| Compound | Space group | Functional | Result |
|---|---|---|---|
| monoclinic sodium zirconium fluoride (Na5Zr2F13) | No. 12 | r2SCAN meta-GGA | pressure derivative of the band gap 18.4 meV/GPa; calculated volume deformation potential of the band gap aV -0.94 eV; calculated V(∂Eg^dir/∂V) -0.97 eV; bulk modulus B 51.2 GPa |
| SrCuGaF6 | C2 | r2SCAN meta-GGA | pressure derivative of the band gap 20.9 meV/GPa; calculated volume deformation potential of the band gap aV -1.24 eV; bulk modulus B 59.0 GPa |
| orthorhombic cesium cerium cadmium selenide (CsCeCdSe3) | No. 63 | r2SCAN+rVV10 | pressure derivative of the band gap -12.5 meV/GPa; calculated volume deformation potential of the band gap aV 0.29 eV; calculated V(∂Eg^dir/∂V) 0.28 eV; slope of ln(magnetic moment) vs. ln(volume) 0.05; bulk modulus B 23.1 GPa |
| triclinic NiC8H12S4 | No. 2 | r2SCAN+rVV10 | pressure derivative of the band gap -136 meV/GPa; calculated volume deformation potential of the band gap aV 1.55 eV; calculated V(∂Eg^dir/∂V) 1.55 eV; bulk modulus B 11.4 GPa |
| Rb2Mg(H2P2O7)2·2H2O | P-1 | r2SCAN meta-GGA | pressure derivative of the band gap 144 meV/GPa; calculated volume deformation potential of the band gap aV -3.20 eV; calculated V(∂Eg^dir/∂V) -2.88 eV; bulk modulus B 22.2 GPa |
| hexagonal Ta3SeI7 | No. 186 | r2SCAN+rVV10 | pressure derivative of the band gap -2.7 meV/GPa; calculated volume deformation potential of the band gap aV 0.07 eV; calculated V(∂Eg^dir/∂V) -0.03 eV; bulk modulus B 27.3 GPa |
| triclinic C8H8O2 | No. 2 | r2SCAN+rVV10 | pressure derivative of the band gap -190 meV/GPa; calculated volume deformation potential of the band gap aV 2.18 eV; calculated V(∂Eg^dir/∂V) 2.09 eV; bulk modulus B 11.5 GPa |
| rhombohedral yttrium tungsten oxide (Y6WO12) | No. 148 | r2SCAN meta-GGA | pressure derivative of the band gap -12.1 meV/GPa; calculated volume deformation potential of the band gap aV 1.89 eV; calculated V(∂Eg^dir/∂V) 2.00 eV; bulk modulus B 156 GPa |